According to r2SCAN meta-GGA, Cs3HfF8 (I-42m) has a unit-cell volume (Z = 2) of 481.0 Å³.
According to rev-vdW-DF2, rhombohedral SnGe2Sb2Te6 (R3m) has a unit-cell volume (hexagonal axes) of 1018 Å³ and a number of formula units Z of 3.
At the r²SCAN+rVV10 level, NaBaLaH6 (P3) shows a unit-cell volume (9 atoms) of 134.4 Å³.
According to r2SCAN meta-GGA, L12 Ni3Sn (Pm-3m) has a unit-cell volume of 50.30 Å³, a number of formula units Z of 1 and a volume per atom of 12.58 Å³.
According to DFT (PBEsol), face-centered cubic Sc has a unit-cell volume of 94.33 Å³, a number of atoms in the cell of 4 and a volume per atom of 23.58 Å³.
According to r2SCAN meta-GGA, rhombohedral Mn6Co6Ga3Ge (R-3m) has a unit-cell volume (hexagonal axes, 48 atoms) of 582.2 Å³.
According to PET-OMAD-S (machine-learned potential), Na2SiMoO6 (R-3) has a unit-cell volume (hexagonal axes) of 298.1 Å³, a number of formula units Z of 3 and a volume per atom of 9.936 Å³.
At the HSE06 hybrid DFT level, monoclinic Ca6SeTe5 (C2/m) shows a unit-cell volume of 753.2 Å³ and a number of formula units Z of 2.
According to DFT (PBEsol), rhombohedral Ba4CaSe5 (R-3m) has a unit-cell volume (hexagonal axes, 30 atoms) of 990.3 Å³ and a volume per atom of 33.01 Å³.
According to r2SCAN meta-GGA, trigonal MnCo4Ru2B5 (P-3m1) has a unit-cell volume of 117.1 Å³ and a number of formula units Z of 1.
According to r2SCAN meta-GGA, LiTiRhPb (F-43m) has a unit-cell volume (Z = 4) of 257.2 Å³ and a volume per atom of 16.08 Å³.
According to vdW-DF3-opt2, B33 ZrPt has a unit-cell volume (8 atoms) of 152.0 Å³.
According to r2SCAN meta-GGA, cubic Ir3Al3Ge4 (Im-3m) has a unit-cell volume (40 atoms) of 659.2 Å³.
At the DFT (PBEsol) level, Cu4Al4Se7S (Imm2) shows a unit-cell volume of 670.6 Å³ and a number of formula units Z of 2.
According to PET-OMat-S (machine-learned potential), tetragonal NbAu4 (I4/mmm) has a unit-cell volume (Z = 2) of 179.1 Å³ and a volume per atom of 17.91 Å³.
According to r2SCAN meta-GGA, tetragonal ZrTiZn2 (P4/mmm) has a unit-cell volume (4 atoms) of 66.96 Å³ and a volume per atom of 16.74 Å³.
According to r²SCAN+SOC, orthorhombic SrPtZn2Ga (Imm2) has a unit-cell volume of 200.6 Å³ and a number of formula units Z of 2.
According to DFT (PBE), tetragonal BaTiO3 has a unit-cell volume of 67.20 Å³ and a number of atoms in the cell of 5.
According to DFT (PBEsol), monoclinic ZnAsP (C2) has a unit-cell volume of 237.3 Å³ and a number of atoms in the cell of 12.
According to r2SCAN meta-GGA, LaSbN2 (Cc) has a unit-cell volume (Z = 4) of 290.9 Å³ and a volume per atom of 18.18 Å³.
At the DFT (PBEsol) level, monoclinic TiO2 (C2/m) shows a unit-cell volume of 195.8 Å³ and a number of formula units Z of 6.
According to MACE-MPA-0 (machine-learned potential), Fe2SbTe (P-6m2) has a unit-cell volume (Z = 1) of 70.67 Å³.
At the r2SCAN meta-GGA level, BaRh2SnGe (P4/nmm) shows a unit-cell volume of 213.8 Å³, a number of atoms in the cell of 10 and a volume per atom of 21.38 Å³.
According to r2SCAN meta-GGA, MgCu2PbTe4 (I-42m) has a unit-cell volume (Z = 2) of 493.7 Å³.